CsHgBr3 [#221] was studied in PW91, where its unit cell volume (5 atoms) equals 183.9 Å³. In3Ga5Sb5As3 [#25] was studied in PET-MAD-S 1.6 (machine-learned potential), where its cell volume V equals 459.2 Å³, its number of formula units Z equals 1 and its volume per atom equals 28.70 Å³.